First-principles data

Q: What does r2SCAN meta-GGA give for Ag$_2$MgZn$_3$ [No. 69]?
A: The distance to the convex hull is 95 meV atom⁻¹, the cohesive energy (E$_{coh}$) is 2.00 eV atom⁻¹, the density of states at the Fermi energy is 0.21 per eV per atom, the bare Sommerfeld coefficient is 2.94 mJ/(mol K²) and the D$_{calc}$ is 7.54 g/cc.

Q: What does r2SCAN meta-GGA give for Al$_3$Pd$_2$Sr [No. 63]?
A: The distance to the convex hull is 6 meV atom⁻¹, the cohesive energy (E$_{coh}$) is 4.21 eV atom⁻¹, the density of states at the Fermi energy is 0.41 per eV per atom, the bare Sommerfeld coefficient is 5.82 mJ/(mol K²) and the D$_{calc}$ is 5.43 g/cc.

Task: estimate the r2SCAN meta-GGA result for CoIrP [No. 216].
Answer: distance to the convex hull 0.0 meV atom⁻¹, cohesive energy (E$_{coh}$) 5.55 eV atom⁻¹, density of states at the Fermi energy 0.35 per eV per atom, bare Sommerfeld coefficient 2.46 mJ/(mol K²), D$_{calc}$ 12.24 g/cc and ΔH$_f$ (incl. SOC) -0.461 eV atom⁻¹

Task: estimate the r2SCAN meta-GGA result for AgCu$_2$La$_5$ [No. 140].
Answer: distance to the convex hull 46 meV atom⁻¹, cohesive energy (E$_{coh}$) 3.90 eV atom⁻¹, density of states at the Fermi energy 1.08 per eV per atom, bare Sommerfeld coefficient 20.40 mJ/(mol K²) and D$_{calc}$ 6.73 g/cc

Q: What does r2SCAN meta-GGA give for Y3Ag3Al8 [Immm]?
A: The distance to the convex hull is 24 meV atom⁻¹, the cohesive energy (E$_{coh}$) is 3.96 eV atom⁻¹, the density of states at the Fermi energy is 0.30 per eV per atom, the bare Sommerfeld coefficient is 9.9 mJ/(mol K²) and the D$_{calc}$ is 4.95 g/cc.

Task: estimate the r2SCAN meta-GGA result for Ba6AuZn5 [Cmmm].
Answer: distance to the convex hull 40 meV atom⁻¹, cohesive energy (E$_{coh}$) 2.17 eV atom⁻¹, density of states at the Fermi energy 0.81 per eV per atom, bare Sommerfeld coefficient 22.9 mJ/(mol K²), D$_{calc}$ 5.57 g/cc and ΔH$_f$ (incl. SOC) -0.252 eV atom⁻¹

Task: estimate the r2SCAN meta-GGA result for Ga$_3$Mg$_2$Pd [No. 194].
Answer: distance to the convex hull 0.0 meV atom⁻¹, cohesive energy (E$_{coh}$) 3.06 eV atom⁻¹, density of states at the Fermi energy 0.23 per eV per atom, bare Sommerfeld coefficient 3.18 mJ/(mol K²) and D$_{calc}$ 6.00 g/cc

Q: What does r2SCAN meta-GGA give for CaSe$_3$Y$_2$ [No. 71]?
A: The distance to the convex hull is 18 meV atom⁻¹, the cohesive energy (E$_{coh}$) is 5.08 eV atom⁻¹, the density of states at the Fermi energy is 0.38 per eV per atom, the bare Sommerfeld coefficient is 5.40 mJ/(mol K²) and the D$_{calc}$ is 5.16 g/cc.

Q: What does r2SCAN+rVV10 give for CNb$_2$Se$_2$ [No. 166]?
A: The distance to the convex hull is 12 meV atom⁻¹, the cohesive energy (E$_{coh}$) is 6.25 eV atom⁻¹, the density of states at the Fermi energy is 0.20 per eV per atom, the bare Sommerfeld coefficient is 2.40 mJ/(mol K²) and the D$_{calc}$ is 6.75 g/cc.

Task: estimate the r2SCAN meta-GGA result for Al$_{16}$Os$_7$Zr$_6$ [No. 225].
Answer: distance to the convex hull 17 meV atom⁻¹, cohesive energy (E$_{coh}$) 5.76 eV atom⁻¹, density of states at the Fermi energy 0.55 per eV per atom, bare Sommerfeld coefficient 37.4 mJ/(mol K²), D$_{calc}$ 8.21 g/cc and ΔH$_f$ (incl. SOC) -0.639 eV atom⁻¹

Q: What does r2SCAN meta-GGA give for Ir$_2$Mg$_3$Y$_4$ [No. 10]?
A: The distance to the convex hull is 42 meV atom⁻¹, the cohesive energy (E$_{coh}$) is 4.47 eV atom⁻¹, the density of states at the Fermi energy is 0.71 per eV per atom, the bare Sommerfeld coefficient is 15.12 mJ/(mol K²), the D$_{calc}$ is 5.99 g/cc and the ΔH$_f$ (incl. SOC) is -0.479 eV atom⁻¹.

Q: What does r2SCAN meta-GGA give for Sc4CoPdCu2 [R-3m]?
A: The distance to the convex hull is 27 meV atom⁻¹, the cohesive energy (E$_{coh}$) is 4.52 eV atom⁻¹, the density of states at the Fermi energy is 0.63 per eV per atom, the bare Sommerfeld coefficient is 11.92 mJ/(mol K²) and the D$_{calc}$ is 5.80 g/cc.

Task: estimate the r2SCAN meta-GGA result for Ca$_2$Pt$_8$Si [No. 38].
Answer: distance to the convex hull 32 meV atom⁻¹, cohesive energy (E$_{coh}$) 5.71 eV atom⁻¹, density of states at the Fermi energy 0.43 per eV per atom, bare Sommerfeld coefficient 11.2 mJ/(mol K²), D$_{calc}$ 13.88 g/cc and ΔH$_f$ (incl. SOC) -0.743 eV atom⁻¹

Q: What does r2SCAN meta-GGA give for TaH2 [Fm-3m]?
A: The distance to the convex hull is 45 meV atom⁻¹, the cohesive energy (E$_{coh}$) is 4.32 eV atom⁻¹, the density of states at the Fermi energy is 0.34 per eV per atom, the bare Sommerfeld coefficient is 2.43 mJ/(mol K²), the D$_{calc}$ is 13.24 g/cc and the ΔH$_f$ (incl. SOC) is -0.108 eV atom⁻¹.

Q: What does r2SCAN meta-GGA give for Al$_3$C$_3$Ti$_2$W$_4$ [No. 15]?
A: The distance to the convex hull is 90 meV atom⁻¹, the cohesive energy (E$_{coh}$) is 6.59 eV atom⁻¹, the density of states at the Fermi energy is 0.41 per eV per atom, the bare Sommerfeld coefficient is 11.5 mJ/(mol K²), the D$_{calc}$ is 9.91 g/cc and the ΔH$_f$ (incl. SOC) is -0.339 eV atom⁻¹.

Task: estimate the r2SCAN meta-GGA result for Zr5Mn4Pd [P4/mmm].
Answer: distance to the convex hull 106 meV atom⁻¹, cohesive energy (E$_{coh}$) 4.69 eV atom⁻¹, density of states at the Fermi energy 0.70 per eV per atom, bare Sommerfeld coefficient 16.4 mJ/(mol K²) and D$_{calc}$ 6.88 g/cc

Q: What does r2SCAN meta-GGA give for Sc5SnGe2 [I4/mcm]?
A: The distance to the convex hull is 46 meV atom⁻¹, the cohesive energy (E$_{coh}$) is 4.71 eV atom⁻¹, the density of states at the Fermi energy is 0.74 per eV per atom, the bare Sommerfeld coefficient is 13.92 mJ/(mol K²), the D$_{calc}$ is 4.74 g/cc and the ΔH$_f$ (incl. SOC) is -0.818 eV atom⁻¹.

Task: estimate the r2SCAN+rVV10 result for H$_2$Se$_2$Ti [No. 12].
Answer: distance to the convex hull 23 meV atom⁻¹, cohesive energy (E$_{coh}$) 3.76 eV atom⁻¹, density of states at the Fermi energy 0.13 per eV per atom, bare Sommerfeld coefficient 1.55 mJ/(mol K²) and D$_{calc}$ 3.61 g/cc

Q: What does r2SCAN meta-GGA give for CaPPt$_3$ [No. 99]?
A: The distance to the convex hull is 0.0 meV atom⁻¹, the cohesive energy (E$_{coh}$) is 5.47 eV atom⁻¹, the density of states at the Fermi energy is 0.50 per eV per atom, the bare Sommerfeld coefficient is 5.90 mJ/(mol K²), the D$_{calc}$ is 12.48 g/cc and the ΔH$_f$ (incl. SOC) is -0.930 eV atom⁻¹.

Task: estimate the r2SCAN meta-GGA result for Ag3Au8Al2 [P2/m].
Answer: distance to the convex hull 43 meV atom⁻¹, cohesive energy (E$_{coh}$) 3.47 eV atom⁻¹, density of states at the Fermi energy 0.30 per eV per atom, bare Sommerfeld coefficient 9.1 mJ/(mol K²), D$_{calc}$ 13.53 g/cc and ΔH$_f$ (incl. SOC) -0.153 eV atom⁻¹

Q: What does r2SCAN meta-GGA give for Ga$_6$InZn [No. 123]?
A: The distance to the convex hull is 137 meV atom⁻¹, the cohesive energy (E$_{coh}$) is 2.48 eV atom⁻¹, the density of states at the Fermi energy is 0.35 per eV per atom, the bare Sommerfeld coefficient is 6.64 mJ/(mol K²) and the D$_{calc}$ is 6.71 g/cc.

Task: estimate the r2SCAN meta-GGA result for GaIrLa$_3$ [No. 12].
Answer: distance to the convex hull 99 meV atom⁻¹, cohesive energy (E$_{coh}$) 4.94 eV atom⁻¹, density of states at the Fermi energy 0.94 per eV per atom, bare Sommerfeld coefficient 11.05 mJ/(mol K²), D$_{calc}$ 7.66 g/cc and ΔH$_f$ (incl. SOC) -0.574 eV atom⁻¹

Q: What does r2SCAN meta-GGA give for Ba$_2$InO$_6$Te [No. 225]?
A: The distance to the convex hull is 61 meV atom⁻¹, the cohesive energy (E$_{coh}$) is 4.76 eV atom⁻¹, the density of states at the Fermi energy is 0.10 per eV per atom, the bare Sommerfeld coefficient is 2.4 mJ/(mol K²), the D$_{calc}$ is 6.85 g/cc and the ΔH$_f$ (incl. SOC) is -2.169 eV atom⁻¹.

Task: estimate the r2SCAN meta-GGA result for CaCu$_2$In$_5$ [No. 71].
Answer: distance to the convex hull 63 meV atom⁻¹, cohesive energy (E$_{coh}$) 2.94 eV atom⁻¹, density of states at the Fermi energy 0.26 per eV per atom, bare Sommerfeld coefficient 4.88 mJ/(mol K²) and D$_{calc}$ 6.90 g/cc